{"compound": "ZrMoGe", "space_group": "Pnma", "method": "PBEsol", "volume per atom [A^3/atom]": 17.1}
{"compound": "monoclinic NiAuTe4", "space_group": "#10", "method": "r²SCAN+rVV10", "volume per atom [A^3/atom]": 24.9}
{"compound": "α-trizinc diphosphide", "method": "B3LYP", "theoretical energy gap [eV]": 1.38, "expt.": "band gap = 1.5 eV (tetragonal, direct)"}
{"compound": "SrMg2Zn", "space_group": "Cmcm", "method": "r2SCAN", "remark": "metallic, and in good metals electrons carry most of the heat", "bulk modulus divided by modulus of rigidity": 1.97, "longitudinal wave speed cL [km s⁻¹]": 4.07, "transverse elastic wave velocity vt [km s⁻¹]": 2.24, "average acoustic velocity [km s⁻¹]": 2.50, "T_Debye [K]": 249, "glass limit of κ_lat [W m-1 K-1]": 0.53}
{"compound": "tetragonal AgAm5S8", "space_group": "#82", "method": "HSE06", "theoretical energy gap [eV]": 1.17}
{"compound": "cubic CaCu3Co4O12", "space_group": "#204", "method": "r²SCAN+U", "per-axis rms displacement of Ca atoms from equilibrium at 298 K [Å]": 0.076, "per-axis rms displacement of Cu atoms from equilibrium at 298 K [Å]": 0.055, "per-axis rms displacement of Co atoms from equilibrium at 298 K [Å]": 0.049, "per-axis rms displacement of O atoms from equilibrium at 298 K [Å]": 0.070}
{"compound": "Nb3SeTe8", "space_group": "C2/m", "system": "+1.12% shear strain between [100] and [010]", "method": "HSE06+D3(BJ)", "density of electronic states g(E) within roughly 0.4 eV on either side of the Fermi level [states/eV per atom]": 0.442, "strain-induced change in total energy [meV atom⁻¹]": 0.240, "shear component of the stress tensor [GPa]": 0.269}
{"compound": "CoSn/HfO2 stack", "method": "r²SCAN with HSE06 band edges", "remark": "a learned potential made the glass; doubtful", "p-type barrier height [eV]": 3.47}
{"compound": "TiTa3Ru4", "space_group": "Pmmm", "method": "r2SCAN", "average net Bader charge per Ti atom [e]": 1.47, "average net Bader charge per Ta atom [e]": 1.18, "average net Bader charge per Ru atom [e]": -1.25}
{"compound": "hexagonal Mn6BGe2", "space_group": "#189", "system": "neutral Mn vacancy (V_Mn) (14-fold site), 27-atom supercell, referenced to the pure elements", "method": "PBEsol", "remark": "doubtful", "formation energy E_f [eV]": 1.98}
{"compound": "hexagonal HfZrAl", "space_group": "#194", "method": "r2SCAN", "shear modulus of elasticity [GPa]": 62.9, "Young's modulus [GPa]": 159, "lateral contraction ratio ν": 0.26, "ρ [g/cm³]": 8.15, "hydrostatic bulk modulus [GPa]": 112, "elastic anisotropy index Aᵁ": 0.17}
{"compound": "orthorhombic V2MoRh", "space_group": "#63", "method": "r²SCAN + SOC", "MAE/V [MJ/m³]": 0.18, "magnetocrystalline energy [meV per magnetic atom]": 0.021, "spin contribution to the magnetization [T]": 0.20}
{"compound": "rutile tin(IV) oxide", "space_group": "#136", "system": "Ni at the Sn position (Ni_Sn), optimal growth conditions for forming the defect", "method": "r²SCAN with HSE06 band edges", "formation energy at the VBM for charge state 0 [eV]": 2.14, "formation energy at the VBM for charge state -1 [eV]": 4.13, "formation energy at the VBM for charge state -2 [eV]": 6.67}
{"compound": "orthorhombic Mg6Ga5Sn", "space_group": "#71", "method": "r2SCAN", "CIELAB lightness L*": 88, "a* (CIELAB colour)": 3, "yellowness (b*)": -2, "C*ab": 4}
{"compound": "tetragonal NiPdP", "space_group": "#129", "method": "r2SCAN", "mean Bader basin volume V_Bader of Ni [Å³]": 9.8, "mean Bader basin volume V_Bader of Pd [Å³]": 15.3, "mean Bader basin volume V_Bader of P [Å³]": 13.4}
{"compound": "monoclinic PuVO3", "space_group": "#14", "method": "r²SCAN+U", "number of 6d electrons per plutonium atom in filled states": 1.2, "Pu 6d-band center vs. VBM (occupied states) [eV]": -5.18, "number of 5f electrons per plutonium atom in filled states": 5.2, "Pu 5f-band center vs. VBM (occupied states) [eV]": -0.97, "number of 3d electrons per vanadium atom in filled states": 3.1, "V 3d-band center vs. VBM (occupied states) [eV]": -2.80}
{"compound": "GaSb(110) on CaB2O4(001)", "method": "r²SCAN+rVV10 with HSE06 band edges", "valence band lineup (GaSb measured from CaB2O4) [eV]": 4.17, "conduction band lineup (GaSb measured from CaB2O4) [eV]": -2.44}
{"compound": "ZrPt2Ga", "space_group": "P42/mmc", "method": "r2SCAN", "density of electronic states g(E) within roughly 0.4 eV on either side of the Fermi level [states/eV per atom]": 0.513}
{"compound": "Sc3IrO7", "space_group": "C2221", "method": "HSE06", "theoretical energy gap [eV]": 1.60}
{"compound": "monoclinic Cs2Tb6N2Te7", "space_group": "#12", "method": "HSE06", "remark": "4f levels left out", "theoretical smallest valence-to-conduction band separation at the same k-point [eV]": 1.50}
{"compound": "tetragonal Tb3Al2", "space_group": "#136", "system": "(001) surface plane, Al termination above Tb and, on the other side, 2 Tb termination above Al", "method": "r2SCAN", "avg. surface energy γs [J/m2]": 1.18, "mean tensile surface stress τ (in-plane average) [N/m]": 1.0}
{"compound": "CaMnPtGe2", "space_group": "I-4m2", "method": "r2SCAN", "C11 [GPa]": 157, "C12 [GPa]": 48.3, "C13 [GPa]": 66.0, "C33 [GPa]": 178, "C44 [GPa]": 53.3, "C66 [GPa]": 39.6}
{"compound": "tetragonal YPd5Hg2", "space_group": "#139", "system": "(101) surface plane", "method": "r2SCAN", "surface energy [J/m2]": 1.22}
{"compound": "Zr5Sn3C", "space_group": "P63/mcm", "system": "Sb substituting for Sn, 1 in 12", "method": "HSE06", "substitution energy E_sub [eV]": -0.54}
{"compound": "orthorhombic scandium oxide chloride", "space_group": "#59", "method": "HISS", "remark": "doubtful", "directionally averaged hole effective mass (harmonic mean) [m_0]": 0.922}
{"compound": "orthorhombic K4U3O10", "space_group": "#65", "method": "r²SCAN+U", "volume per atom [A^3/atom]": 16.7}
{"compound": "hafnium zirconate", "space_group": "#7", "system": "La at the Zr position paired with an O vacancy (La_Zr–V_O), long-range-ordered alloy", "method": "HSE06", "metastable (−1/−2) level relative to the valence band maximum [eV]": 5.24, "metastable (−1/−2) level's depth below the conduction band minimum [eV]": 0.34, "metastable (−2/−3) level relative to the valence band maximum [eV]": 5.16, "metastable (−2/−3) level's depth below the conduction band minimum [eV]": 0.42}
{"compound": "tetragonal Zr2Pd2InBi", "space_group": "#122", "method": "r2SCAN", "bulk modulus divided by modulus of rigidity": 2.23, "longitudinal wave speed cL [km s⁻¹]": 4.57, "transverse elastic wave velocity vt [km s⁻¹]": 2.42, "average acoustic velocity [km s⁻¹]": 2.70, "T_Debye [K]": 287, "glass limit of κ_lat [W m-1 K-1]": 0.66}
{"compound": "tetragonal TiNbFe2", "space_group": "#123", "method": "r2SCAN", "N_3d(EF) of Ti in states/(eV·Ti atom)": 0.39, "N_4d(EF) of Nb in states/(eV·Nb atom)": 0.66, "N_3d(EF) of Fe in states/(eV·Fe atom)": 0.88}
{"compound": "C3H2F3N", "space_group": "P212121", "method": "r²SCAN+rVV10 shifted to the HSE06 gap", "a-axis refractive index at 589 nm": 1.44, "b-axis refractive index at 589 nm": 1.45, "refractive index nc at 589 nm": 1.59}
{"compound": "orthorhombic NbFeB2", "space_group": "#62", "method": "r2SCAN", "electronic DOS at the Fermi energy [per eV per atom]": 0.21}
{"compound": "zinc blende copper monoxide", "system": "-1.2% [110] uniaxial strain", "method": "MACE-MPA-0 (machine-learned potential)", "wavenumber of the lowest-lying optical phonon at the Brillouin zone centre (negative if imaginary) [cm^-1]": 290.1}